Calculated properties

huntite-type TbGa3(BO3)4, temperature: 300 / Boltzmann equation in PET-OMat, on a structure that the potential relaxed and DFT didn't / average phonon thermal conductivity at room temperature from Boltzmann transport with an ML potential 3.39 W/(m K) / largest principal value of the lattice thermal conductivity tensor at room temperature (machine learning interatomic potential, phonon BTE) 4.34 W/(m K) / phonon thermal conductivity κph in the direction where it is lowest, from the Boltzmann equation with an ML potential at room temperature 2.92 W/(m K) / highest-to-lowest directional ratio of lattice thermal conductivity κl at room temperature obtained by solving the BTE with a machine learning potential (MLP) 1.49 / MLIP-BTE average κ_lat at room temperature with no isotope scattering 3.44 W/(m K) / mean relative phonon linewidth at room temperature (BTE, machine-learning potential) 2.33 %